Computed values

BeZnTe₂ (P4̄m2, No. 115) was studied in PBEsol, with the gap widened to HSE06's, where its optical dielectric constant ε_∞ with the gap opened to match HSE06 equals 7.1 and its total (electronic + ionic) dielectric constant with the gap shifted to that of HSE06 equals 9.2. Within PBEsol, with the gap widened to HSE06's, zinc-blende indium(III) phosphide (F4̄3m, No. 216) is found to have an optical dielectric constant ε_∞ with the gap opened to match HSE06 of 9.1 and a total (electronic + ionic) dielectric constant with the gap shifted to that of HSE06 of 11.8.